Task: estimate the r2SCAN meta-GGA result for Hf<sub>2</sub>TiZn<sub>6</sub> in P6/mmm, #191.
Answer: Ti-site μ<sub>spin</sub> magnitude (incl. SOC) 0.59 μB